First-principles data

optB88-vdW predicts that InGa3N3As (space group P3m1) has a volume of the conventional unit cell (8 atoms) of 125.9 Å³.
r²SCAN gives ordered Ba₁.₅Sr₁.₅Ge₂ (space group Amm2, no. 38) a unit cell volume of 695.4 Å³ and a number of atoms in the cell of 20.